| formula | method | remark | result |
|---|---|---|---|
| Mo (110)/YPO$_{4}$ (100) (zircon structure) | r2SCAN+rVV10 | - | interlayer distance at the interface 2.06 Å |
| Bi (0001)/Nb$_{2}$O$_{5}$ (111) (B-type pentoxide structure) | r2SCAN+rVV10 | - | interlayer distance at the interface 2.37 Å |
| TaN (100) contact to ML TiS$_{3}$ | r2SCAN+rVV10 | the sheet didn't stay whole | equilibrium interlayer distance d$_{eq}$ 2.477 Å; work function Φ of the contact 3.147 eV; ΔE$_{vac}$ on adding the sheet 1.699 eV |